Calculated properties

monoclinic C<sub>8</sub>H<sub>3</sub>NOS<sub>2</sub> in P2<sub>1</sub>/c, no. 14; r2SCAN+rVV10; unit cell volume: 754.2 Å³; number of atoms in the cell: 60
CrWCl6 in R3; r2SCAN+U+rVV10; conventional cell volume (hexagonal axes): 561.8 Å³; number of formula units Z: 3
cubic InFeMnV in F-43m, no. 216; DFT-PBEsol (remark: doubtful); unit cell volume (16 atoms): 208.4 Å³; volume per atom: 13.02 Å³
orthorhombic Zn<sub>3</sub>Sc<sub>2</sub>Ge in Pmm2, no. 25; DFT-r2SCAN; unit cell volume (6 atoms): 102.8 Å³
monoclinic Zn<sub>2</sub>TiSi in C2/m, no. 12; r2SCAN+D3(BJ)-ATM; cell volume V (8 atoms): 110.7 Å³
orthorhombic Ta<sub>4</sub>O<sub>5</sub> in Cmmm, no. 65; DFT-r2SCAN; volume of the unit cell (Z = 2): 219.8 Å³
T′-samarium cuprate; DFT-PBEsol; volume of the unit cell: 175.9 Å³; number of atoms in the cell: 14
orthorhombic Na<sub>2</sub>SiO<sub>3</sub> in Cmc2<sub>1</sub>, no. 36; DFT-r2SCAN; conventional cell volume (24 atoms): 304.1 Å³